{"compound": "gallium arsenide", "system": "silicon–selenium defect pair (Si_As–Se_As)", "method": "HSE06", "binding energy Eb (positive means attraction) for Se_As• + Si_As′ ⇌ (Se_As-Si_As)× [eV]": 0.29}